First-principles data

Compound & Symmetry & Theory & Remark & Result \\
\hline
PbCdCa & P$\bar{6}$2m, No. 189 & DFT (r2SCAN) & - & stiffness matrix element C$_{11}$ 71.1 GPa; stiffness matrix element C$_{12}$ 28.3 GPa; stiffness matrix element C$_{13}$ 28.7 GPa; stiffness matrix element C$_{33}$ 75.9 GPa; stiffness matrix element C$_{44}$ 29.3 GPa \\
Y$_{3}$CeS$_{6}$ & P2$_{1}$/m, No. 11 & DFT (r2SCAN) & - & stiffness matrix element C$_{44}$ 35.7 GPa; stiffness matrix element C$_{55}$ 35.2 GPa; stiffness matrix element C$_{66}$ 21.2 GPa; stiffness matrix element C$_{15}$ -0.4 GPa; stiffness matrix element C$_{25}$ -0.8 GPa; stiffness matrix element C$_{35}$ -9.2 GPa \\
Cu$_{2}$TlIBr$_{2}$ & P2$_{1}$/m, No. 11 & r²SCAN+rVV10 & - & stiffness matrix element C$_{46}$ -0.1 GPa \\
Ba$_{4}$SeS$_{3}$ & Cmmm, No. 65 & r²SCAN+rVV10 & - & stiffness matrix element C$_{44}$ 17.9 GPa; stiffness matrix element C$_{55}$ 43.4 GPa; stiffness matrix element C$_{66}$ 17.9 GPa \\
CuNi$_{9}$Ta$_{2}$ & P4/mmm, No. 123 & DFT (r2SCAN) & - & stiffness matrix element C$_{11}$ 318 GPa; stiffness matrix element C$_{12}$ 186 GPa; stiffness matrix element C$_{13}$ 185 GPa; stiffness matrix element C$_{33}$ 305 GPa; stiffness matrix element C$_{44}$ 136 GPa; stiffness matrix element C$_{66}$ 131 GPa \\
C$_{6}$H$_{8}$BaN$_{6}$O$_{8}$ & P$\bar{1}$, No. 2 & r²SCAN+rVV10 & - & stiffness matrix element C$_{24}$ 1.5 GPa; stiffness matrix element C$_{25}$ 5.6 GPa; stiffness matrix element C$_{26}$ -17.2 GPa; stiffness matrix element C$_{34}$ 5.7 GPa; stiffness matrix element C$_{35}$ 10.7 GPa; stiffness matrix element C$_{36}$ -10.8 GPa \\
chromous phosphate & P2$_{1}$/c, No. 14 & r²SCAN+U & - & stiffness matrix element C$_{46}$ -2.4 GPa \\
Ti$_{3}$MgN$_{4}$ & Cmmm, No. 65 & DFT (r2SCAN) & - & stiffness matrix element C$_{44}$ 204 GPa; stiffness matrix element C$_{55}$ 194 GPa; stiffness matrix element C$_{66}$ 200 GPa \\
Rh$_{6}$MgGe$_{3}$P & P$\bar{6}$m2, No. 187 & DFT (r2SCAN) & - & stiffness matrix element C$_{11}$ 296 GPa; stiffness matrix element C$_{12}$ 144 GPa; stiffness matrix element C$_{13}$ 165 GPa; stiffness matrix element C$_{33}$ 254 GPa; stiffness matrix element C$_{44}$ 91.0 GPa \\
Sn$_{2}$Al$_{3}$AgCa$_{3}$ & P$\bar{6}$2m, No. 189 & DFT (r2SCAN) & - & stiffness matrix element C$_{11}$ 101 GPa; stiffness matrix element C$_{12}$ 35.6 GPa; stiffness matrix element C$_{13}$ 27.6 GPa; stiffness matrix element C$_{33}$ 120 GPa; stiffness matrix element C$_{44}$ 51.0 GPa \\
AgZr$_{4}$ & C2/m, No. 12 & DFT (r2SCAN) & - & stiffness matrix element C$_{46}$ 3.1 GPa \\
Fe2Co5 & C2/m & DFT (r2SCAN) & - & stiffness matrix element C$_{44}$ 152 GPa; stiffness matrix element C$_{55}$ 124 GPa; stiffness matrix element C$_{66}$ 157 GPa; stiffness matrix element C$_{15}$ 39.7 GPa; stiffness matrix element C$_{25}$ -2.5 GPa; stiffness matrix element C$_{35}$ -40.8 GPa \\
NaCl-type thallous iodide & - & r²SCAN+rVV10 & - & stiffness matrix element C$_{11}$ 48.6 GPa; stiffness matrix element C$_{12}$ 3.4 GPa; stiffness matrix element C$_{44}$ 2.1 GPa \\
Al$_{9}$Fe$_{2}$Si$_{4}$O$_{24}$ & C2/m, No. 12 & r²SCAN+U & - & stiffness matrix element C$_{46}$ -4.6 GPa \\
CdBi2 & Pnnm & r²SCAN+rVV10 & elastically unstable & stiffness matrix element C$_{11}$ 60.1 GPa; stiffness matrix element C$_{12}$ 52.8 GPa; stiffness matrix element C$_{13}$ 30.8 GPa; stiffness matrix element C$_{22}$ 72.0 GPa; stiffness matrix element C$_{23}$ 34.1 GPa; stiffness matrix element C$_{33}$ 83.8 GPa \\
Pd$_{3}$CoTi$_{4}$ & P4/mmm, No. 123 & DFT (r2SCAN) & - & stiffness matrix element C$_{11}$ 233 GPa; stiffness matrix element C$_{12}$ 84.2 GPa; stiffness matrix element C$_{13}$ 148 GPa; stiffness matrix element C$_{33}$ 231 GPa; stiffness matrix element C$_{44}$ 72.6 GPa; stiffness matrix element C$_{66}$ 40.8 GPa \\